Computed values

crystal	space group	theory	vib. entropy (50 K) [J/(mol K)]	vib. entropy (100 K) [J/(mol K)]	vib. entropy (200 K) [J/(mol K)]	vib. entropy (298 K) [J/(mol K)]	vib. entropy (600 K) [J/(mol K)]	vib. entropy (1000 K) [J/(mol K)]
Ge3 O12 Sb4	I-43d, #220	DFT-r2SCAN	40	127	293	424	707	937